First-principles data

A neutral Zr vacancy in HfZr3O8 [P-1] (site 2i at 0.22 0.71 0.52, Zr-rich) was studied in r2SCAN meta-GGA, where its change in net magnetic moment equals 0.0 μB. A neutral missing Zr atom in rhombohedral calcium zirconium oxide Ca<sub>2</sub>Zr<sub>7</sub>O<sub>16</sub> [R-3] (site 18f at 0.0 0.37 0.89, Zr-rich) was studied in r2SCAN meta-GGA, where its change in net magnetic moment equals 0.0 μB. A neutral O vacancy in perovskite YTiO3 [Pnma] (site 8d at 0.19 0.56 0.69, O-rich) was studied in r²SCAN+U, where its change in net magnetic moment equals 0.0 μB. Within r²SCAN+U, a neutral missing Sr atom in rhombohedral strontium nickel oxide SrNi<sub>4</sub>O<sub>8</sub> [R-3m] (Sr-rich) is found to have a change in net magnetic moment of 0.0 μB. A neutral O vacancy in Ba2FeWO6 [R-3m] (site 18h at 0.16 0.84 0.46, O-rich) was studied in r²SCAN+U, where its change in net magnetic moment equals 0.0 μB. A neutral missing vanadium atom in cubic zirconium vanadium carbide Zr<sub>3</sub>V<sub>3</sub>C [Fd-3m] (site 32e at 0.2 0.2 0.2, V-rich) was studied in r2SCAN meta-GGA, where its change in net magnetic moment equals 2 μB. Within r²SCAN+U, a neutral O vacancy in La7Mo7O30 [R-3] (site 18f at 0.1 0.24 0.64, O-rich) is found to have a change in net magnetic moment of 2 μB. A neutral missing Ba atom in tetragonal barium zirconium oxide Ba<sub>4</sub>Zr<sub>3</sub>O<sub>10</sub> [I4/mmm] (site 4e at 0 0 0.3, Ba-rich) was studied in r2SCAN meta-GGA, where its change in net magnetic moment equals 0.0 μB.